Simulation summary

r2SCAN+U predicts that monoclinic CoF3NiO (space group Cm, No. 8) has a magnetization M of 0.00 Bohr magnetons per atom. PBEsol gives wurtzite GaN (space group P63mc) (-0.75% biaxial strain in the (0001) plane) an E_strained − E_unstrained of 2.202 meV/atom.